Simulation summary

1. northupite (Na3Mg(CO3)2Cl): DFT (r2SCAN) unit cell volume 2744 Å³, number of formula units Z 16
2. Rb2Ba2Te3 in P213, No. 198: r2SCAN+rVV10 volume of the conventional unit cell (Z = 4) 1149 Å³
3. CdSn2I6 in C2/m, No. 12: PET-OMAD-S+D3(BJ) (machine-learned potential) unit cell volume 635.1 Å³, number of atoms in the cell 18
4. RhSbS in P213: DFT (r2SCAN) unit cell volume 223.7 Å³, number of atoms in the cell 12, volume per atom 18.64 Å³
5. NbAsO3 in P21, No. 4: r2SCAN+rVV10 volume of the unit cell 1150 Å³, number of atoms in the cell 80
6. CsKFe2O4 in I-4, No. 82: DFT (r2SCAN) unit-cell volume 274.1 Å³, number of formula units Z 2
7. Ba2SnZrO6 in P4/mmm, No. 123: PBE+D3(BJ)-ATM unit cell volume (Z = 1) 146.0 Å³
8. Zn3TeN4 in I-42m: PET-OMat-S (machine-learned potential) cell volume 207.6 Å³, number of atoms in the cell 16